Simulation summary

r2SCAN+SOC gives tetragonal LaNiRhSi2 [I-4m2] a spin contribution to the magnetization of 0.13 T.
r2SCAN+SOC predicts that orthorhombic MnFe6Co5 [Cmmm] has a spin contribution to the magnetization of 2.46 T.
r2SCAN+SOC gives SrCo2Sb2 [I4/mmm] a spin contribution to the magnetization of 0.21 T.
r2SCAN+SOC gives CuInCr4S8 [R3m] a spin contribution to the magnetization of 0.54 T.